Calculated properties

Calculations on triclinic SrLaV<sub>2</sub>O<sub>6</sub> (P1, #1) with r2SCAN+U yield a magnetic moment of 0.00 μB per atom. With r2SCAN meta-GGA, we obtain for rhombohedral strontium hexafluorogermanate (SrGeF<sub>6</sub>) (R-3m, #166) a magnetic moment of 0.00 μB per atom. With r2SCAN meta-GGA, we obtain for hexagonal PbNbS<sub>2</sub> (P6<sub>3</sub>/mmc, #194) a magnetic moment of 0.00 μB per atom. With r2SCAN meta-GGA, we obtain for tetragonal LiTiNb<sub>2</sub>In<sub>2</sub> (P4mm, #99) a magnetic moment of 0.00 μB per atom.